Simulation summary

When BaSrCa2O2S2 [P3m1] is calculated with MACE-MPA-0 (machine-learned potential), the lowest zone-centre optic mode frequency (negative when imaginary) is 49.99 cm-1.
When Cs2CoS2F [P-3m1] is calculated with DFT-r2SCAN, the lowest zone-centre optic mode frequency (negative when imaginary) is 49.84 cm-1, the average high-frequency dielectric constant is 6.890 and the directionally averaged long-wavelength refractive index is 2.625.
When YClBr2 [C2/m] (+0.75% biaxial strain in the (001) plane) is calculated with r2SCAN+D3(BJ), the lowest zone-centre optic mode frequency (negative when imaginary) is 41.32 cm-1.
When Mg2SiGeSb4 [I-4] is calculated with AM05, the lowest zone-centre optic mode frequency (negative when imaginary) is 43.38 cm-1.
We ran DFT-r2SCAN on NbPd2Al [P4/mmm] (at 4 GPa) and found that its lowest zone-centre optic mode frequency (negative when imaginary) is 119.8 cm-1.
We ran DFT-PBEsol on Ga4AlP5 [I-4m2] and found that its lowest zone-centre optic mode frequency (negative when imaginary) is 76.09 cm-1, its average high-frequency dielectric constant is 10.13, its κl,avg (300 K) is 46.85 W/mK, its κph(300 K) perpendicular to the c axis is 53.86 W/mK, its κl,avg (300 K, no isotope scattering) is 48.67 W/mK and its directionally averaged long-wavelength refractive index is 3.183.
We ran HSE06+D3(BJ) on Al2Se5 [C2/m] (-3% uniaxial strain along [010], other dimensions held) and found that its lowest zone-centre optic mode frequency (negative when imaginary) is -73.46 cm-1.
When zinc-blende ZnO (-1.2% uniaxial strain along [001]) is calculated with DFT (LDA), the lowest zone-centre optic mode frequency (negative when imaginary) is 402.4 cm-1.
When BNbO4 [I-4] is calculated with vdW-DF3-opt1, the lowest zone-centre optic mode frequency (negative when imaginary) is 46.73 cm-1.
When Ba2TlNbO6 [Fm-3m] is calculated with DFT-r2SCAN, the lowest zone-centre optic mode frequency (negative when imaginary) is -90.83 cm-1.
When τ-MnAl is calculated with MACE-MPA-0 (machine-learned potential), the lowest zone-centre optic mode frequency (negative when imaginary) is 247.5 cm-1.
When In3AuSb4 [I-42m] is calculated with DFT-PBEsol, the lowest zone-centre optic mode frequency (negative when imaginary) is 34.63 cm-1.
When In2Al4P3As3 [P3m1] (-2% biaxial strain in the (0001) plane) is calculated with DFT-HSE06, the lowest zone-centre optic mode frequency (negative when imaginary) is 36.93 cm-1.
We ran DFT-PBEsol on CdZn4Te5 [R3m] and found that its lowest zone-centre optic mode frequency (negative when imaginary) is 25.57 cm-1.
When Nb3S2 [I4/mmm] is calculated with HSE06+D3(BJ) (remark: doubtful: this method may have relaxed the cell to another structure than the given one), the lowest zone-centre optic mode frequency (negative when imaginary) is 104.1 cm-1.
When AgCd2GaSe4 [I-4] is calculated with PET-OMat-S (machine-learned potential), the lowest zone-centre optic mode frequency (negative when imaginary) is 37.90 cm-1.
We ran DFT-HSE06 on ScAgCuIn [F-43m] (+2% biaxial strain in the (001) plane, other dimensions held) and found that its lowest zone-centre optic mode frequency (negative when imaginary) is 93.28 cm-1.
When Sc3In2GaN6 [P-3m1] is calculated with DFT-r2SCAN, the lowest zone-centre optic mode frequency (negative when imaginary) is 72.24 cm-1, the κl,avg (300 K) is 6.490 W/mK, the κph(300 K) perpendicular to the c axis is 7.513 W/mK, the lattice thermal conductivity in the c direction at 300 K is 4.443 W/mK and the κl,avg (300 K, no isotope scattering) is 6.502 W/mK.
We ran optB88-vdW on white tin (Sn) (+1.5% uniaxial strain along [100]) and found that its lowest zone-centre optic mode frequency (negative when imaginary) is 40.19 cm-1.
We ran GFN1-xTB (tight binding) on AgRu7 [P4/mmm] (on the lattice of AgCu7) and found that its lowest zone-centre optic mode frequency (negative when imaginary) is 61.23 cm-1.
When Rh2ZnAl [Fm-3m] (+2% uniaxial strain along [001], other dimensions held) is calculated with DFT-PBEsol, the lowest zone-centre optic mode frequency (negative when imaginary) is 182.9 cm-1.
When SrZrAs2O8 [C2/m] is calculated with DFT-PBEsol, the lowest zone-centre optic mode frequency (negative when imaginary) is -40.98 cm-1, the average high-frequency dielectric constant is 3.367 and the directionally averaged long-wavelength refractive index is 1.835.
We ran PET-MAD-S 1.6 (machine-learned potential) on BaCaIr2N2 [P-4m2] and found that its lowest zone-centre optic mode frequency (negative when imaginary) is 51.80 cm-1.
When NbAu2 [P6/mmm] (at 4 GPa) is calculated with DFT (LDA), the lowest zone-centre optic mode frequency (negative when imaginary) is 37.33 cm-1.
We ran DFT-PBEsol on SbRh3 [Pm-3m] (+2.4% biaxial strain in the (001) plane, other dimensions held) and found that its lowest zone-centre optic mode frequency (negative when imaginary) is 99.06 cm-1.
When Pt3Ag2Cu [P-3m1] (-1% uniaxial strain along [11-20]) is calculated with PET-MAD-S 1.6 (machine-learned potential), the lowest zone-centre optic mode frequency (negative when imaginary) is 28.82 cm-1.
We ran DFT-r2SCAN on HfLi3CuZn [R3m] and found that its lowest zone-centre optic mode frequency (negative when imaginary) is 93.15 cm-1.
We ran PET-MAD-S 1.6+D3(BJ) (machine-learned potential) on Bi2S2Se [R-3m] and found that its lowest zone-centre optic mode frequency (negative when imaginary) is 40.90 cm-1.
When InGa4Al3N8 [R3m] is calculated with PET-OMat-S (machine-learned potential), the lowest zone-centre optic mode frequency (negative when imaginary) is 56.61 cm-1, the κl,avg (300 K) is 70.32 W/mK, the κph(300 K) perpendicular to the c axis is 90.64 W/mK, the lattice thermal conductivity in the c direction at 300 K is 29.68 W/mK and the κl,avg (300 K, no isotope scattering) is 76.89 W/mK.
When V3C2N [Immm] (+1.5% biaxial strain in the (001) plane, other dimensions held) is calculated with DFT-r2SCAN, the lowest zone-centre optic mode frequency (negative when imaginary) is -106.4 cm-1.
We ran DFT-r2SCAN on KO3 [P21] (remark: doubtful: differences from other cells or methods may come from unequal k-meshes, smearings or other settings) and found that its lowest zone-centre optic mode frequency (negative when imaginary) is 49.01 cm-1.
When PbAgBi [P63mc] is calculated with PET-OMAD-S (machine-learned potential), the lowest zone-centre optic mode frequency (negative when imaginary) is 35.49 cm-1.